{"formula": "B2 cobalt aluminide", "xc": "DFT-HSE06", "computed electronic band gap [eV]": 0.00, "experiment": "band gap = 0 eV (metallic, no gap)"}
{"formula": "WRu3", "sg": "Imm2", "xc": "DFT-r2SCAN", "density of states at the Fermi level with spin-orbit coupling [per eV per atom]": 0.77, "cohesive energy per atom with spin-orbit coupling (SOC) [eV per atom]": 6.48}
{"formula": "LiBiF4", "sg": "I41/a", "case": "(101) surface, 9.6 Å film", "xc": "DFT-r2SCAN", "computed lowest direct band-gap energy E_dir [eV]": 5.564}
{"formula": "K3(B12H12)I", "sg": "R-3m", "xc": "DFT-r2SCAN", "computed electronic band gap [eV]": 5.30}